{"compound": "Rh6CoPt", "space_group": "Cmmm", "method": "r2SCAN meta-GGA", "density of states within about 0.2 eV of the Fermi level [states/eV per atom]": 1.164, "spin polarisation near the Fermi level [%]": -1.00, "largest spin moment on one atom [μB]": 2.283}
{"compound": "VTi2CN2", "space_group": "I4/mmm", "method": "DFT (PBEsol)", "volume [Å³ per atom]": 9.2}
{"compound": "LaAgZn2", "space_group": "Pnma", "method": "r2SCAN meta-GGA", "plasma frequency [eV]": 2.96, "rms Fermi velocity [×10⁵ m/s]": 3.09, "resistivity times mean free path [×10⁻¹⁶ Ω m²]": 19.2, "lowest plasma frequency [eV]": 2.67, "highest plasma frequency [eV]": 3.26, "resistivity times mean free path along best axis [×10⁻¹⁶ Ω m²]": 16.7}
{"compound": "CaSiB2O6", "space_group": "R-3", "system": "Li_Ca, growth conditions giving the lowest defect formation energy", "method": "r2SCAN with HSE06 band edges", "remark": "further charges may be stable", "formation energy with Fermi level at valence band top (charge +1) [eV]": 2.81, "formation energy with Fermi level at valence band top (charge 0) [eV]": 2.12, "formation energy with Fermi level at valence band top (charge -1) [eV]": 3.93}